First-principles data

Crystal & Symmetry & Functional & Result \\
\hline
Cu3Mn2O8 & P-1 & r2SCAN+U & shear modulus μ 36.2 GPa; E-modulus 93.9 GPa; Poisson's ratio 0.30; crystal density 4.76 g/cc; bulk modulus 62.6 GPa; A^U 2.3 \\
1T-PtSe2 & P-3m1 & HSE06 + spin-orbit coupling & Seebeck coefficient α at 300 K without doping -98 μV/K; Seebeck coefficient α at 600 K without doping -110 μV/K; Seebeck coefficient α at 900 K without doping -106 μV/K \\